First-principles data

gallium(III) chloride in C2/m, monoclinic was studied in PET-OMATPES (a learned potential that was trained on r2SCAN), at its own relaxed structure and not DFT's, where its unit cell volume equals 493.9 Å³, its number of atoms in the cell equals 16 and its volume per atom equals 30.87 Å³. CaZn3C2O8 in P2_1/m, monoclinic was studied in r2SCAN, where its unit cell volume (Z = 2) equals 285.0 Å³. Within PBE+D3(BJ), InBAsSb in R3m, rhombohedral is found to have a unit cell volume (hexagonal axes) of 279.2 Å³ and a number of atoms in the cell of 12. matlockite-type BaIF in P4/nmm was studied in r2SCAN+rVV10, where its unit cell volume equals 170.9 Å³ and its number of atoms in the cell equals 6.